Calculated properties

- Zn3GaRhO6 (space group R3m), holes: r2SCAN+SOC (remark: The undoped crystal's own electrons and holes change the coefficient by 10 μV/K or more up to 10¹⁸ per cm³ at 600 K and up to 10¹⁹ at 900 K, and the second set's often at heavier doping and lower temperature too. Those values, of which some even have their sign reversed, hang on the gap, and on giving electrons and holes the same relaxation time. r2SCAN usually makes a gap too narrow. HSE06 gives these bands a gap of 2.30 eV; The holes are so heavy that they may hop rather than move in bands, which the calculation assumes) Seebeck coefficient (1e+18 cm⁻³ doping, 600 K) 734 μV/K, Seebeck coefficient (1e+19 cm⁻³ doping, 600 K) 568 μV/K, Seebeck coefficient (1e+20 cm⁻³ doping, 600 K) 369 μV/K, Seebeck coefficient (1e+21 cm⁻³ doping, 600 K) 162 μV/K
- tetragonal CdBeTe$_2$ (space group I$\bar{4}$2d, tetragonal), free carriers (electrons): r2SCAN+SOC Seebeck coefficient (1e+18 cm⁻³ doping, 600 K) -586 μV/K, Seebeck coefficient (1e+19 cm⁻³ doping, 600 K) -390 μV/K, Seebeck coefficient (1e+20 cm⁻³ doping, 600 K) -217 μV/K, Seebeck coefficient (1e+21 cm⁻³ doping, 600 K) -94 μV/K
- CaRh2Ge2 (space group I4/mmm), holes: HSE06+SOC Seebeck coefficient (1e+18 cm⁻³ doping, 600 K) 1 μV/K, Seebeck coefficient (1e+19 cm⁻³ doping, 600 K) 1 μV/K, Seebeck coefficient (1e+20 cm⁻³ doping, 600 K) 0 μV/K, Seebeck coefficient (1e+21 cm⁻³ doping, 600 K) 0 μV/K
- tetragonal Li$_4$RhH$_5$ (space group I4/mmm, tetragonal), free carriers (electrons): r2SCAN+SOC (remark: The undoped crystal's own electrons and holes change the coefficient by 10 μV/K or more up to 10²¹ per cm³ at 300 K, up to 10²¹ at 600 K and up to 10²¹ at 900 K, and the second set's often at heavier doping and lower temperature too. Those values hang on the overlap, and on giving electrons and holes the same relaxation time. r2SCAN can close a real gap) Seebeck coefficient (1e+18 cm⁻³ doping, 600 K) -1 μV/K, Seebeck coefficient (1e+19 cm⁻³ doping, 600 K) -1 μV/K, Seebeck coefficient (1e+20 cm⁻³ doping, 600 K) -1 μV/K, Seebeck coefficient (1e+21 cm⁻³ doping, 600 K) -1 μV/K
- rock-salt SnTe (space group Fm-3m), holes: r2SCAN+SOC (remark: The undoped crystal's own electrons and holes change the coefficient by 10 μV/K or more up to 10¹⁸ per cm³ at 300 K, up to 10¹⁹ at 600 K and up to 10²⁰ at 900 K, and the second set's often at heavier doping and lower temperature too. Those values hang on the gap, and on giving electrons and holes the same relaxation time. r2SCAN usually makes a gap too narrow. HSE06 gives these bands a gap of 0.06 eV) Seebeck coefficient (1e+18 cm⁻³ doping, 600 K) 92 μV/K, Seebeck coefficient (1e+19 cm⁻³ doping, 600 K) 174 μV/K, Seebeck coefficient (1e+20 cm⁻³ doping, 600 K) 155 μV/K, Seebeck coefficient (1e+21 cm⁻³ doping, 600 K) 64 μV/K
- CaIn2S4 (space group Cccm), holes: r2SCAN+SOC Seebeck coefficient (1e+18 cm⁻³ doping, 600 K) 682 μV/K, Seebeck coefficient (1e+19 cm⁻³ doping, 600 K) 484 μV/K, Seebeck coefficient (1e+20 cm⁻³ doping, 600 K) 290 μV/K, Seebeck coefficient (1e+21 cm⁻³ doping, 600 K) 117 μV/K
- cubic Rb$_2$KInF$_6$ (space group Fm$\bar{3}$m, cubic), free carriers (electrons): r2SCAN+SOC Seebeck coefficient (1e+18 cm⁻³ doping, 600 K) -508 μV/K, Seebeck coefficient (1e+19 cm⁻³ doping, 600 K) -312 μV/K, Seebeck coefficient (1e+20 cm⁻³ doping, 600 K) -135 μV/K
- tetragonal ordered Ge$_{0.5}$Si$_{0.5}$S$_2$ (space group I$\bar{4}$, tetragonal), hole transport: r2SCAN+SOC Seebeck coefficient (1e+18 cm⁻³ doping, 600 K) 781 μV/K, Seebeck coefficient (1e+19 cm⁻³ doping, 600 K) 583 μV/K, Seebeck coefficient (1e+20 cm⁻³ doping, 600 K) 386 μV/K, Seebeck coefficient (1e+21 cm⁻³ doping, 600 K) 200 μV/K